We ran SOGGA on Zr6IrTeSe in P-62c (remark: doubtful: it includes the strain energy of another functional's geometry) and found that its ΔH_mix relative to Zr6IrTe2 (P-62m) and Zr6IrSe2 (P-62m) is 14.01 meV atom⁻¹.

We ran r²SCAN with HSE06 band edges on As_Ga in luzonite Ga0.75Al0.25As in P-43m (remark: further charges may be stable) and found that its trap level E_t − E_v (2+/+) is 0.43 eV, its trap depth E_c − E_t (2+/+) is 1.23 eV, its trap level E_t − E_v (+/0) is 0.87 eV and its trap depth E_c − E_t (+/0) is 0.79 eV.

We ran r²SCAN+rVV10 on HgBe2In2Cl6 in P-1 and found that its E_hull is 42 meV atom⁻¹, its cohesion energy is 3.24 eV atom⁻¹, its theoretical density is 4.02 g/cm3 and its heat of formation with spin-orbit effects included is -1.256 eV atom⁻¹.

We ran r2SCAN on NbVC2 in Pmmn (4/4 superlattice) and found that its average nearest-neighbor distance around V (CN = 6) is 2.127 Å.

When Ba3Pt4Sb4 in Immm is calculated with r²SCAN+rVV10 (remark: metallic, and in good metals electrons carry most of the heat), the Pugh ratio (K/G) is 2.72, the v_l is 3.54 km/s, the speed of sound (transverse waves) is 1.76 km/s, the mean sound speed is 1.97 km/s, the T_Debye is 196 K and the amorphous limit of the lattice thermal conductivity is 0.44 W/m-K.

We ran r²SCAN with spin–orbit coupling on SrPdF4 in Fddd and found that its valence-band spin-splitting energy is 0.00 meV, its k-linear spin-splitting coefficient of the valence band is 0.00 eV Å, its conduction-band spin splitting is 0.00 meV and its linear spin-splitting coefficient of the conduction band is 0.00 eV Å.

When NpCuNO in P4/nmm is calculated with PBEsol+SOC, the magnetization M is 0.66 Bohr magnetons per atom.

When ScZrOs2 in Fm-3m is calculated with r2SCAN, the bulk modulus B_0 is 202 GPa.

When K3NpTi2O8 in P-3m1 is calculated with r²SCAN+U, the volume is 16.6 Å³/atom.

When NpZr2F11 in Ibam is calculated with r²SCAN+U, the volume is 15.6 Å³/atom.

When F on O's site in TmMoO4F in C2/m (site 4i at 0.26 0 0.45) is calculated with HSE06 (remark: 4f levels left out), the trap level E_t − E_v (+/0) is 3.76 eV and the trap depth E_c − E_t (+/0) is 1.46 eV.

We ran r²SCAN+U shifted to the HSE06 gap on PbCrReO6 in P312 and found that its ordinary refractive index at 589 nm is 3.20 and its n (E ∥ c, λ = 589 nm) is 3.07.